* GdB3O6 [C2/c], at 300 K: r2SCAN median MFP of heat-carrying phonons 4.6 nm, κ-weighted median phonon speed 3.3 km s⁻¹, median relaxation time τ of the heat carriers 2.2 ps